Task: estimate the r²SCAN+U result for monoclinic Sr2V3O8 (C2/m) (remark: without LO-TO splitting).
Answer: maximum zone-center phonon frequency (no LO-TO splitting) 717 cm⁻¹

Task: estimate the r2SCAN result for HfSnSi2O7 (C2) (remark: without LO-TO splitting).
Answer: maximum zone-center phonon frequency (no LO-TO splitting) 1022 cm⁻¹